Calculated properties

[PBE] K5Co2S6 (C2/m, monoclinic): magnetic moment = 0.00 Bohr magnetons per atom
[r2SCAN] Ca2TcO4 (Pbam, orthorhombic): magnetic moment = 0.00 Bohr magnetons per atom
[r2SCAN+rVV10] AsOBr3 (Pnma, orthorhombic): magnetic moment = 0.00 Bohr magnetons per atom
[r2SCAN] CsGdO2 (P63/mmc): magnetic moment = 0.00 Bohr magnetons per atom